W4PCl11 (P1) was studied in r2SCAN+U+rVV10, where its tungsten 5d occupation number per atom equals 4.5, its band center ε_5d − E_VBM of occupied W states equals -3.24 eV, its phosphorus 3p occupation number per atom equals 3.5, its band center ε_3p − E_VBM of occupied P states equals -4.02 eV, its chlorine 3p occupation number per atom equals 5.3 and its band center ε_3p − E_VBM of occupied Cl states equals -3.65 eV. Ba6Si5N2 (Pmmn) was studied in r²SCAN, where its barium 5p occupation number per atom equals 6.0, its occupied Ba 5p band centre relative to EF equals -13.79 eV, its silicon 3p occupation number per atom equals 3.2, its occupied Si 3p band centre relative to EF equals -2.16 eV, its nitrogen 2p occupation number per atom equals 4.5 and its occupied N 2p band centre relative to EF equals -3.00 eV. Within r²SCAN, AgIn4Ga (I4/mcm) is found to have a gallium 4s occupation number per atom of 1.2, an occupied Ga 4s band centre relative to EF of -6.11 eV, a gallium 4p occupation number per atom of 2.2 and an occupied Ga 4p band centre relative to EF of -3.98 eV. Ba2AuGa4Ge3 (P-4m2) was studied in r²SCAN, where its barium 5p occupation number per atom equals 5.9, its occupied Ba 5p band centre relative to EF equals -13.92 eV, its gold 5d occupation number per atom equals 9.6, its occupied Au 5d band centre relative to EF equals -4.82 eV, its gallium 4s occupation number per atom equals 1.3 and its occupied Ga 4s band centre relative to EF equals -6.33 eV.